With r²SCAN, we obtain for barium platinum silicide (BaPtSi) (P2<sub>1</sub>3, no. 198) a magnetic moment per atom of 0.0 μB per atom.

With GGA-PBEsol, we obtain for rubidium sodium zirconium fluoride (RbNaZrF<sub>6</sub>) (P3m1, no. 156) a magnetic moment per atom of 0.0 μB per atom.

Calculations on GeI<sub>3</sub>Li (R-3, no. 148) with optB86b-vdW yield a magnetic moment per atom of 0.0 μB per atom.

With r²SCAN, we obtain for rubidium auride (Pm-3m, no. 221) a magnetic moment per atom of 0.0 μB per atom.